DFT results

At the r2SCAN meta-GGA level, cubic BaAg5 (space group F-43m) shows a ΔEf of -0.10 eV atom⁻¹.

According to r2SCAN meta-GGA, tetragonal CuZnF4 (space group I-4) has a net magnetization of 0.17 μ_B/atom.

At the HSE06 hybrid DFT level, a double perovskite Ba2NiMoO6(100) slab (terminated by half a plane of Ba over O, from the bulk band edges) shows a surface electron affinity χ of 0.84 eV.

According to r2SCAN meta-GGA, orthorhombic rubidium tellurate (space group Ama2) has a c-axis electron effective mass of 0.63 mₑ, a me*[010] of 0.66 mₑ and an effective electron mass in the a direction of 0.66 mₑ.

At the a dielectric-dependent hybrid + SOC level, the KxAg1−xNbO3 (x = 0.5)/KTaO3 interface, strained to K0.5Ag0.5NbO3 (001) (remark: this method failed a lab check: barrier for electrons) shows a CBM of KTaO3 relative to K0.5Ag0.5NbO3 of 0.595 eV.

At the r2SCAN meta-GGA level, Li2B3O4F3 (space group P212121) (remark: signs depend on the cell's orientation) shows a piezoelectric constant e14 of 0.05 C/m2, a piezoelectric constant e25 of -0.12 C/m2 and a piezoelectric constant e36 of -0.08 C/m2.

According to r2SCAN+rVV10 and r2SCAN, AgIn4AlSe8 (space group P-42m) (remark: signs depend on the cell's orientation) has a piezoelectric constant e14 of -0.22 C/m2 and a piezoelectric constant e36 of -0.31 C/m2.

At the r2SCAN meta-GGA level, hole self-trapping in cubic BaTaF7 (space group Pa-3) shows an E_trap of 1.89 eV, a level energy relative to the VBM (E − E_VBM) of 4.39 eV and an energy cost of the lattice distortion of 2.50 eV.